First-principles data

Within r2SCAN, PtY8Zn2 (No. 12) is found to have an enthalpy of formation of -0.4 eV atom⁻¹.
Al2InO6Y (No. 148) was studied in PBEsol, where its enthalpy of formation equals -2.7 eV atom⁻¹.
Within r2SCAN, F2OSb2Sr2Zr2 (No. 139) is found to have an enthalpy of formation of -2.5 eV atom⁻¹.
Within HSE06, Sc4BiAs2Te (Cmmm) is found to have an enthalpy of formation of -1.3 eV atom⁻¹.
Within r2SCAN, ZrTaC (P3m1) is found to have an enthalpy of formation of -0.6 eV atom⁻¹.
Bi2ErIO4 (No. 123) was studied in r2SCAN, where its enthalpy of formation equals -2.1 eV atom⁻¹.
Within r2SCAN, Ge2Si4Ti3 (No. 21) is found to have an enthalpy of formation of -0.5 eV atom⁻¹.
NOs2Zr4 (No. 227) was studied in r2SCAN, where its enthalpy of formation equals -0.9 eV atom⁻¹.
MgNiSc (No. 107) was studied in PBEsol, where its enthalpy of formation equals -0.2 eV atom⁻¹.
CuYZn (No. 189) was studied in r2SCAN, where its enthalpy of formation equals -0.3 eV atom⁻¹.
Al2CaIr (No. 62) was studied in r2SCAN, where its enthalpy of formation equals -0.8 eV atom⁻¹.
Within PBEsol, AsLi2PS2Se2 (No. 6) (1 + 1 superlattice) is found to have an enthalpy of formation of -0.6 eV atom⁻¹.
Within r2SCAN, AlCaGe (No. 187) is found to have an enthalpy of formation of -0.5 eV atom⁻¹.
μ-Co7Mo6 was studied in PBEsol, where its enthalpy of formation equals -0.1 eV atom⁻¹.
Within r2SCAN, ordered Cd0.25Mg0.75Se0.25Te0.75 (No. 38) is found to have an enthalpy of formation of -1.0 eV atom⁻¹.